Calculated properties

We ran DFT (PBEsol) on Nb4V3Mo2 intermetallic [P-3m1, trigonal] (remark: without LO-TO splitting) and found that its highest zone-center phonon frequency is 254 cm⁻¹.